First-principles data

At the r2SCAN with HSE06 band edges level, S on O's site in Pb(OH)I (space group Pnma) (remark: further charges may be stable) shows a zero phonon line (electron capture at charge +1) of 3.09 eV, a relaxation energy (electron capture at charge +1) of 0.98 eV, a mean phonon energy (electron capture at charge +1) of 34 meV, a classical barrier to nonradiative capture (electron capture at charge +1) of 1.13 eV, an emission peak if radiative (electron capture at charge +1) of 2.11 eV and an emission width at 300 K (electron capture at charge +1) of 0.57 eV.
At the r2SCAN level, rhombohedral Y2Ru3Al (space group R-3m, no. 166) shows a width of hyperbolic range of 0.00 eV and a mean interband ε2 from 800 to 2500 nm of 51.
At the HSE06 level, orthorhombic HgTa3O7F3 (space group Amm2, no. 38) shows a calculated least direct gap of 2.89 eV, a density of 7.73 g/cm³ and an energy above competing phases of 114 meV/atom.
According to r2SCAN with spin–orbit coupling, holes in hexagonal GeSb2Te4 (space group R-3m) (remark: The undoped crystal's own electrons and holes change the coefficient by 10 μV/K or more up to 10¹⁸ per cm³ at 300 K, up to 10¹⁹ at 600 K and up to 10²⁰ at 900 K, and the second set's often at heavier doping and lower temperature too. Those values hang on the gap, and on giving electrons and holes the same relaxation time. r2SCAN usually makes a gap too narrow. HSE06 gives these bands a gap of 0.21 eV) has a highest power factor over relaxation time (300 K) of 18 ×10¹⁰ W/(m K² s), a highest power factor over relaxation time (600 K) of 42 ×10¹⁰ W/(m K² s) and a highest power factor over relaxation time (900 K) of 64 ×10¹⁰ W/(m K² s).
At the r2SCAN level, the (1 0 1) surface plane of scheelite-type calcium wolframate (thickness t = 9.5 Å) shows a surface ionization energy of 6.38 eV.
At the r2SCAN level, tetragonal Ti3Mn5B2 (space group P4/mbm, no. 127) shows a states at the Fermi level per eV per atom of its element (Ti 3d) of 0.42, a states at the Fermi level per eV per atom of its element (Mn 3d) of 0.50 and a states at the Fermi level per eV per atom of its element (B 2p) of 0.084.
At the r2SCAN+U level, Tutton salt Cs2Mn(SO4)2·6H2O shows a gap slope with pressure of -0.3 meV/GPa, a calculated gap slope with log volume of 0.01 eV, a calculated least direct gap slope with log volume of -0.11 eV, a log moment slope with log volume of 0.00 and a hydrostatic bulk modulus of 24.9 GPa.
At the PBEsol level, monoclinic Li2CuSbS4 (space group Pc, no. 7) (ε_biax = +2% in the (001) plane, all other strains zero) shows an onset of strong absorption (10 per μm) of 1.423 eV, a reflectance at 589 nm of 17.23 %, a refractive index at 589 nm of 2.261, an extinction coefficient at 589 nm of 0.541, a refractive index at 193 nm of 1.799 and an extinction coefficient at 193 nm of 1.707.
At the r2SCAN+rVV10 level, monoclinic BaNiIn (space group P2_1/m, no. 11) shows a mean Bader charge (Ba) of 1.02 e, a mean Bader charge (Ni) of -0.59 e and a mean Bader charge (In) of -0.44 e.
According to r2SCAN, SrMg(CO3)2 (space group R-3) has a bulk modulus of 90 GPa.
At the r2SCAN level, tetragonal Hf3Rh4Zn (space group P4/mmm, no. 123) shows an absorption of a small sphere in water (400 to 700 nm) of 13 μm²/μm³ and an absorption of a small sphere in water (700 to 1350 nm) of 8.1 μm²/μm³.
At the r2SCAN level, CrSi (space group P4/nmm) shows a nearest neighbours (Cr–Si) of 2.42 Å.
At the r2SCAN level, tetragonal MgGa2Al (space group P4/mmm, no. 123) shows an absorption of a small sphere in water (400 to 700 nm) of 4.0 μm²/μm³ and an absorption of a small sphere in water (700 to 1350 nm) of 1.3 μm²/μm³.
According to LDA, monoclinic CrTi2Te4 (space group C2/m, no. 12) (spin-parallel state) has a net magnetic moment of 0.40 μB/atom.
According to r2SCAN, orthorhombic RbAg(HF2)2 (space group I222, no. 23) has a field gradient Vzz (Rb) of 3.51 ×10²¹ V/m², a field gradient's asymmetry (Rb) of 0.19, a quadrupole coupling size (Rb) of 11.3 MHz, a highest NQR line (Rb) of 5.69 MHz, a field gradient Vzz (Ag) of 9.85 ×10²¹ V/m² and a field gradient's asymmetry (Ag) of 0.53.
At the r2SCAN level, hexagonal Ti4ZnGaN2 (space group P-6m2, no. 187) shows a bulk modulus of 162 GPa.
According to r2SCAN, Ag6Zn5Ga (space group Cmmm) has an absorption of a small sphere in water (400 to 700 nm) of 16 μm²/μm³ and an absorption of a small sphere in water (700 to 1350 nm) of 2.3 μm²/μm³.
According to PBEsol, monoclinic HfPt2NiSi4 (space group Pm, no. 6) has a density of states within about 0.4 eV of the Fermi level of 0.352 states/eV per atom.
At the r2SCAN with HSE06 band edges level, a nitrogen-for-selenium substitution in skutterudite Rh2Ge3Se3 (Wyckoff position 18f (0.05, 0.6, 0.6), at the chemical potential limit most favorable to the defect) shows a formation energy with Fermi level in mid gap of 2.95 eV.
At the r2SCAN level, orthorhombic Ta2NbB4 (space group Immm, no. 71) shows a resistivity times mean free path along worst axis of 13.2 ×10⁻¹⁶ Ω m².
According to r2SCAN+rVV10, Ti0.51Nb0.35Ta0.14O2.245 glass (remark: a learned potential made the glass) has a density of 4.762 g/cm³, a Young's modulus of 99.735 GPa, a mean coordination of the cations of 5.612, a mean bond length of 1.948 Å and a formation energy of -3.082 eV/atom.
According to r2SCAN+U, orthorhombic Y2CoO5 (space group Pnma, no. 62) has a resistivity times mean free path along worst axis of 642 ×10⁻¹⁶ Ω m² and a spin polarisation of current of 100 %.
At the PBE0 level, a strontium-for-hafnium substitution in monoclinic hafnium(IV) oxide (space group P2_1/c, no. 14) shows a metastable transition level above valence band (-1/-2) of 1.47 eV.
At the r2SCAN+rVV10 level, H3PO4 (space group P21/c) shows a lattice constant a of 5.626 Å, a lattice constant b of 4.752 Å, a lattice constant c of 11.340 Å and a cell angle β of 94.64 degrees.